compound, space group, functional, volume of the unit cell (Z = 2) [Å³], volume per atom [Å³]
Ca3Ga4Si2, C2/m, r²SCAN, 394.7, 21.93